## LaRh6Ge4 (P-6m2)
r2SCAN meta-GGA results
La 5d partial density of states at the Fermi level per eV per La atom: 0.32
La 4f partial density of states at the Fermi level per eV per La atom: 0.044
Rh 4d partial density of states at the Fermi level per eV per Rh atom: 0.42
Ge 4s partial density of states at the Fermi level per eV per Ge atom: 0.045
Ge 4p partial density of states at the Fermi level per eV per Ge atom: 0.14

## Ca2LaAg (P4mm)
r2SCAN meta-GGA results
Ca 3d partial density of states at the Fermi level per eV per Ca atom: 0.52
La 5d partial density of states at the Fermi level per eV per La atom: 1.25
La 4f partial density of states at the Fermi level per eV per La atom: 0.11
Ag 4d partial density of states at the Fermi level per eV per Ag atom: 0.052

## BaAg6Cl12 (R-3)
r2SCAN+rVV10 results
Ag 4d partial density of states at the Fermi level per eV per Ag atom: 0.77
Ba 5d partial density of states at the Fermi level per eV per Ba atom: 0.041
Cl 3p partial density of states at the Fermi level per eV per Cl atom: 0.62

## MnAl6Si2 (P-62m)
r2SCAN meta-GGA results
Mn 3d partial density of states at the Fermi level per eV per Mn atom: 0.82
Al 3p partial density of states at the Fermi level per eV per Al atom: 0.12
Si 3p partial density of states at the Fermi level per eV per Si atom: 0.22

## Sc3Pd2Ga9 (Immm)
r2SCAN meta-GGA results
Sc 3d partial density of states at the Fermi level per eV per Sc atom: 0.53
Pd 4d partial density of states at the Fermi level per eV per Pd atom: 0.13
Ga 4s partial density of states at the Fermi level per eV per Ga atom: 0.025
Ga 4p partial density of states at the Fermi level per eV per Ga atom: 0.090

## V7S8 (P-1)
r2SCAN meta-GGA results
V 3d partial density of states at the Fermi level per eV per V atom: 0.14
S 3p partial density of states at the Fermi level per eV per S atom: 0.015

## Hf6PtSn2 (P-62m)
r2SCAN meta-GGA results
Hf 5d partial density of states at the Fermi level per eV per Hf atom: 0.73
Pt 5d partial density of states at the Fermi level per eV per Pt atom: 0.16
Sn 5s partial density of states at the Fermi level per eV per Sn atom: 0.009
Sn 5p partial density of states at the Fermi level per eV per Sn atom: 0.18

## NiCo5Te8 (F-43m)
r2SCAN meta-GGA results
Ni 3d partial density of states at the Fermi level per eV per Ni atom: 0.47
Co 3d partial density of states at the Fermi level per eV per Co atom: 0.48
Te 5s partial density of states at the Fermi level per eV per Te atom: 0.008
Te 5p partial density of states at the Fermi level per eV per Te atom: 0.26

## RuSbTe (Pmn2_1)
r2SCAN meta-GGA results
Ru 4d partial density of states at the Fermi level per eV per Ru atom: 0.82
Sb 5s partial density of states at the Fermi level per eV per Sb atom: 0.020
Sb 5p partial density of states at the Fermi level per eV per Sb atom: 0.27
Te 5s partial density of states at the Fermi level per eV per Te atom: 0.017
Te 5p partial density of states at the Fermi level per eV per Te atom: 0.24

## Cu2Au3 (C2/m)
r2SCAN meta-GGA results
Cu 3d partial density of states at the Fermi level per eV per Cu atom: 0.11
Au 5d partial density of states at the Fermi level per eV per Au atom: 0.080

## CaLa5Au6 (Immm)
r2SCAN meta-GGA results
Ca 3d partial density of states at the Fermi level per eV per Ca atom: 0.43
La 5d partial density of states at the Fermi level per eV per La atom: 0.98
La 4f partial density of states at the Fermi level per eV per La atom: 0.14
Au 5d partial density of states at the Fermi level per eV per Au atom: 0.097

## CaMg (Pm-3m)
r2SCAN meta-GGA results
Ca 3d partial density of states at the Fermi level per eV per Ca atom: 0.84